Computed values

## orthorhombic Zr2ZnN (Cmcm, #63)
r2SCAN meta-GGA results
volume of the unit cell: 249.6 Å³
number of atoms in the cell: 16

## K3Ca2F7 (I4/mmm)
MS0 results
volume of the unit cell: 438.0 Å³
number of atoms in the cell: 24

## rhombohedral CsYS2 (R-3m, #166)
LAK results
volume of the unit cell (hexagonal axes): 358.1 Å³
number of atoms in the cell: 12

## monoclinic NaCaSiO3(OH) (P2_1, #4)
r2SCAN meta-GGA results
volume of the unit cell (Z = 2): 185.4 Å³

## tetragonal Li2CuPS4 (I-42m, #121)
vdW-DF-cx results
volume of the unit cell (16 atoms): 297.6 Å³

## orthorhombic Fe2MoMn (Immm, #71)
PET-OMat-S (machine-learned potential) results
volume of the unit cell (Z = 2): 99.16 Å³
volume per atom: 12.39 Å³

## cubic ScAg2Zn (Fm-3m, #225)
PET-OMAD-S (machine-learned potential) results
volume of the unit cell (Z = 4): 271.1 Å³

## hexagonal B3N2As (P-6m2, #187)
GFN1-xTB (tight binding) results
volume of the unit cell (Z = 2): 130.9 Å³

## Sc3ZrIr4 (R-3m)
r2SCAN meta-GGA results
volume of the unit cell (hexagonal axes): 408.2 Å³
number of formula units Z: 3
volume per atom: 17.01 Å³

## rhombohedral MgTiF6 (R-3, #148)
HSE06 hybrid DFT results
volume of the unit cell (hexagonal axes): 341.6 Å³
number of formula units Z: 3

## double perovskite La2MnIrO6
PBE+U results
volume of the unit cell (Z = 2): 263.2 Å³
volume per atom: 13.16 Å³

## TiS2 (P-3m1)
DFT-LDA results
volume of the unit cell (Z = 1): 51.60 Å³

## cubic CePt2 (Fd-3m, #227)
optB88-vdW results
volume of the unit cell: 470.4 Å³
number of atoms in the cell: 24

## AlSb
DFT-LDA results
volume of the unit cell (8 atoms): 227.0 Å³

## rhombohedral Na2PbGeBr6 (R3, #146)
r2SCAN+rVV10 results
volume of the unit cell (hexagonal axes): 920.4 Å³
number of formula units Z: 3
volume per atom: 30.68 Å³

## cubic Fr2CuAsBr6 (Fm-3m, #225)
r2SCAN+rVV10 results
volume of the unit cell (40 atoms): 1215 Å³